Computed values

TaNb2Ni3 intermetallic (Pmma) | PBE | conventional cell volume (Z = 2) 172.4 Å³
Ba3V(BO3)3 (R-3) | r2SCAN+U | conventional cell volume (hexagonal axes, Z = 6) 1278 Å³